First-principles data

compound  space group  method  result
orthorhombic As2 Cd1 Sr2  Cmc2_1, No. 36  r2SCAN  volume of the conventional unit cell (20 atoms) 579.4 Å³
hexagonal Fe3 Sn1  P6_3/mmc, No. 194  PBEsol  volume of the conventional unit cell (Z = 2) 105.6 Å³
rhombohedral Al2 Cs2 O3 S1  R-3m, No. 166  PBE  volume of the conventional unit cell (hexagonal axes, 24 atoms) 502.7 Å³; volume per atom 20.95 Å³
monoclinic C2 Nb2 Sr1  P2/m, No. 10  PET-OMat-S (machine-learned potential)  volume of the conventional unit cell 88.05 Å³; number of atoms in the cell 5
UNi2  P63/mmc  r2SCAN  volume of the conventional unit cell (12 atoms) 170.4 Å³
monoclinic Mo2 N6 Nb1 Zr3  Cm, No. 8  PBEsol  volume of the conventional unit cell 268.7 Å³; number of formula units Z 2
α′-FeCo  -  PBEsol  volume of the conventional unit cell 21.93 Å³; number of formula units Z 1
orthorhombic Ni2 Pt1  Cmcm, No. 63  r2SCAN  volume of the conventional unit cell 148.1 Å³; number of atoms in the cell 12; volume per atom 12.34 Å³
orthorhombic Cs2 Cu2 S1 Se1  Amm2, No. 38  PBEsol  volume of the conventional unit cell 406.7 Å³; number of atoms in the cell 12
orthorhombic I1 In2 Mn1 O8  Cmmm, No. 65  r2SCAN  volume of the conventional unit cell (Z = 2) 287.3 Å³; volume per atom 11.97 Å³
W2MoSi6  C222  SevenNet-l3i5 (machine-learned potential)  volume of the conventional unit cell 245.0 Å³; number of atoms in the cell 18
orthorhombic Co3 Ge3 Zr1  Fmmm, No. 69  r2SCAN  volume of the conventional unit cell (112 atoms) 1522 Å³
orthorhombic Ag1 Cs1 Pu2 S4  Cmcm, No. 63  r2SCAN+rVV10  volume of the conventional unit cell 840.0 Å³; number of formula units Z 4; volume per atom 26.25 Å³
tetragonal Ba1 Ge2 Mg1 Pt1  I-4m2, No. 119  PBEsol  volume of the conventional unit cell (10 atoms) 215.3 Å³
monoclinic Ba2 In2 Zn1  C2/m, No. 12  r2SCAN  volume of the conventional unit cell 679.6 Å³; number of atoms in the cell 20
tetragonal Si1 Sn7  P-4m2, No. 115  PBEsol  volume of the conventional unit cell 260.7 Å³; number of formula units Z 1
chalcopyrite AgAlSe2  I-42d  PET-OMAD-S (machine-learned potential)  volume of the conventional unit cell (Z = 4) 385.2 Å³
tetragonal Nb1 O4 V1  P-42_1m, No. 113  PBE  volume of the conventional unit cell 133.5 Å³; number of formula units Z 2
orthorhombic Ba1 P2 Ru2  Fmmm, No. 69  MS-B86bl  volume of the conventional unit cell 399.2 Å³; number of atoms in the cell 20
monoclinic C2 Ca1 N2 S2  P2_1/c, No. 14  r2SCAN  volume of the conventional unit cell 277.5 Å³; number of atoms in the cell 14
tetragonal Gd1 N5 Pa4  P4/nmm, No. 129  r2SCAN  volume of the conventional unit cell (20 atoms) 302.0 Å³
CdOsBr6  R-3  r2SCAN  volume of the conventional unit cell (hexagonal axes, Z = 3) 649.3 Å³
tetragonal Cu2 In2 Sn3  I4/mmm, No. 139  PET-OMat-S (machine-learned potential)  volume of the conventional unit cell (14 atoms) 313.6 Å³
hexagonal Ba1 Ca3  P6_3/mmc, No. 194  r2SCAN+rVV10  volume of the conventional unit cell (8 atoms) 383.4 Å³